First-principles data

Ba$_{2}$MgPt$_{4}$In$_{3}$ in P$\bar{4}$m2 / r2SCAN / mean Bader basin volume (Ba) 26.2 Å³ / mean Bader basin volume (Mg) 7.5 Å³ / mean Bader basin volume (Pt) 30.5 Å³ / mean Bader basin volume (In) 20.2 Å³
ordered LaMg$_{0.5}$Zn$_{2.5}$ in Cmcm / r2SCAN / mean Bader basin volume (La) 25.8 Å³ / mean Bader basin volume (Mg) 13.2 Å³ / mean Bader basin volume (Zn) 21.9 Å³